PBE+D3(BJ) run on trigonal ClPZr (P3m1) finished: conventional cell volume (Z = 1) = 68.76 Å³
r2SCAN meta-GGA run on rhombohedral GaSi5 (R-3m) finished: cell volume (hexagonal axes) = 2896 Å³, number of atoms in the cell = 144, volume per atom = 20.11 Å³
r2SCAN meta-GGA run on rhombohedral AsAu3CsRb2Sb (R3m) finished: cell volume V (hexagonal axes) = 794.8 Å³, number of atoms in the cell = 24
WC run on trigonal H6MgSn (P312) finished: volume of the unit cell (8 atoms) = 80.82 Å³
GGA-PBEsol run on orthorhombic magnesium zirconium trioxide (Pnma) finished: unit-cell volume (20 atoms) = 227.5 Å³
GGA-PBEsol run on tetragonal Pd3Pt (I4/mmm) finished: cell volume V (8 atoms) = 117.1 Å³
HSE06 hybrid DFT run on LaZnAs (P63/mmc) finished: cell volume V (6 atoms) = 135.0 Å³, volume per atom = 22.51 Å³
GGA-PBEsol run on monoclinic cobalt(II) metavanadate (C2/m) finished: cell volume = 223.0 Å³, number of atoms in the cell = 18
PET-OMat-S (machine-learned potential) run on HfCoGa5 (P4/mmm) finished: cell volume V = 113.4 Å³, number of atoms in the cell = 7, volume per atom = 16.21 Å³
GGA-PBEsol run on trigonal CN2NbZr2 (P3m1) finished: volume of the unit cell = 69.52 Å³, number of atoms in the cell = 6, volume per atom = 11.59 Å³
MACE-MPA-0 (machine-learned potential) run on monoclinic copper monoxide (C2/m) finished: unit-cell volume = 86.96 Å³, number of atoms in the cell = 8, volume per atom = 10.87 Å³
r2SCAN meta-GGA run on Ba2PdIrO6 (C2/m) finished: unit cell volume = 300.0 Å³, number of formula units Z = 2